DFT results

Crystal	Symmetry	System	Method	Remark	Result
Mn-Ru-Al compound Mn2RuAl3	P4/mmm, No. 123	-	PBEsol+DMFT	-	largest lasting moment of a d shell in the paramagnet 2.254 μB; largest instantaneous moment of a d shell 2.745 μB
titanium molybdenum vanadium nitride TiMo3V2N6	P3m1, No. 156	-	DFT (r2SCAN)	-	density 7.601 g/cm³; mean distance to the nearest neighbour 2.107 Å; lattice constant a 2.827 Å; lattice constant c 16.46 Å; mean distance from the Ti site to its 6 nearest neighbours 2.118 Å
λ-PrBO3	-	Pr_{i}	r2SCAN with HSE06 band edges	-	unpaired electrons outside 4f shells (charge -3) 0.00
actinium plutonium oxide Ac2Pu2O7	Fd-3m, No. 227	-	r2SCAN+U	-	mean Bader basin volume (Ac) 21.7 Å³; mean Bader basin volume (Pu) 16.7 Å³; mean Bader basin volume (O) 15.2 Å³
Ta-Nb-Co-Cu compound Ta3Nb3Co4Cu2	I4/mmm, No. 139	-	BEEF-vdW	doubtful: it includes the strain energy of another functional's geometry	energy of mixing from Ta3Co2Cu and Nb3Co2Cu in the P4/mmm structure 0.428 meV/atom
Rh-Ir compound Rh3Ir	P4/mmm, No. 123	-	DFT (r2SCAN)	-	formation energy -0.01 eV per atom
scandium manganese boride ScMn3B2	P6/mmm, No. 191	-	DFT (r2SCAN)	-	field gradient Vzz (Sc) -0.64 ×10²¹ V/m²; field gradient's asymmetry (Sc) 0.00; quadrupole coupling size (Sc) 3.39 MHz; highest NQR line (Sc) 0.726 MHz; field gradient Vzz (Mn) -6.93 ×10²¹ V/m²; field gradient's asymmetry (Mn) 0.09
Sn2Ca6NF	Fm-3m, No. 225	-	DFT (r2SCAN)	-	highest polar longitudinal frequency 452 cm-1